[r2SCAN] Cm2O2(CN2) (space group P-3m1): magnitude of the Cm spin magnetic moment with spin-orbit coupling = 6.17 μ_B
[r2SCAN] Mn3Pt12In (space group P4/mmm): Mn-projected spin moment magnitude from a calculation with spin-orbit coupling = 4.05 μ_B, spin contribution to the total magnetic moment with SOC = 13.39 μB per formula unit
[r2SCAN] HfFeGe (space group Pnma): Fe-projected spin moment magnitude from a calculation with spin-orbit coupling = 2.43 μ_B, spin contribution to the total magnetic moment with SOC = 2.05 μB per formula unit
[r2SCAN+U+rVV10] MnAl2I8 (space group C2/m): Mn-projected spin moment magnitude from a calculation with spin-orbit coupling = 4.62 μ_B
[r2SCAN] Fe2Ni2Ir5 (space group C2/m): Fe-projected spin moment magnitude from a calculation with spin-orbit coupling = 3.15 μ_B, Ni-projected spin moment magnitude from a calculation with spin-orbit coupling = 0.73 μ_B
[r2SCAN+rVV10] K2Cu2MnTe4 (space group C2/m): Mn-projected spin moment magnitude from a calculation with spin-orbit coupling = 4.12 μ_B, spin contribution to the total magnetic moment with SOC = 3.78 μB per formula unit
[r2SCAN+rVV10] Tl3Mn2SbSe6 (space group C2/m): Mn-projected spin moment magnitude from a calculation with spin-orbit coupling = 4.15 μ_B, spin contribution to the total magnetic moment with SOC = 8.21 μB per formula unit
[r2SCAN+rVV10] SnV4Te8 (space group F-43m): Te-projected spin moment magnitude from a calculation with spin-orbit coupling = 0.13 μ_B, spin contribution to the total magnetic moment with SOC = 7.80 μB per formula unit